Within r²SCAN+rVV10, RhSb16Si16Te47 in No. 1 is found to have a cell volume of 2544 Å³ and a number of formula units Z of 1.
cubic SrF2 in Fm-3m was studied in LDA, where its cell volume equals 182.3 Å³ and its number of formula units Z equals 4.
ZrMn4ZnGa2 in I41/amd was studied in r2SCAN, where its cell volume (32 atoms) equals 481.9 Å³.
Ga2B2P3Sb in No. 156 was studied in PBEsol, where its cell volume equals 136.2 Å³ and its number of formula units Z equals 1.
Within PBE, hexagonal WSi2 in No. 181 is found to have a cell volume of 122.9 Å³, a number of formula units Z of 3 and a volume per atom of 13.65 Å³.
CaAg2SiTe4 in No. 121 was studied in r2SCAN, where its cell volume (16 atoms) equals 529.0 Å³.
Within r2SCAN, InGa3AlSb5 in No. 160 is found to have a cell volume (hexagonal axes, 30 atoms) of 906.6 Å³.
Within r²SCAN+D4, In4SiS3 in No. 13 is found to have a cell volume (16 atoms) of 348.5 Å³ and a volume per atom of 21.78 Å³.
Within PET-OMAD-S (machine-learned potential), B4Sb3P in No. 215 is found to have a cell volume of 128.0 Å³, a number of formula units Z of 1 and a volume per atom of 16.00 Å³.
Within r2SCAN, CuAs4Br in No. 2 is found to have a cell volume (Z = 2) of 304.1 Å³ and a volume per atom of 25.34 Å³.
Within PBEsol, TaMoIr2 in No. 123 is found to have a cell volume (Z = 1) of 60.30 Å³.
Within r²SCAN+rVV10, CuPSe2 in No. 14 is found to have a cell volume (16 atoms) of 348.0 Å³.